Computed values

[r2SCAN] GaAlN2 (P3m1): cell volume = 43.58 Å³, number of atoms in the cell = 4, volume per atom = 10.90 Å³
[r2SCAN] InGaPSb (Cm): cell volume (16 atoms) = 436.7 Å³